DFT results

We ran a photodiode's simulation (drift-diffusion, with HSE06's gap and AMSET on r²SCAN's bands) on Ag2W2O7 [P-1] (wavelength: 248, thickness: 2000, diameter: 50, bias: 3, gap: HSE06, bands: semilocal) and found that its photodiode bandwidth is 0.37 GHz, its quantum efficiency at 248 nm is 100 %, its bandwidth-efficiency product is 0.37 GHz and its saturation current density is 27.7 A/cm².